DFT results

Calculations on ordered BeTe0.75S0.25 (P-43m, cubic) with GGA-PBE (remark: doubtful: it includes the strain energy of another functional's geometry) yield a BeTe–BeS mixing energy (F-43m endmembers as reference) of 63.17 meV/atom.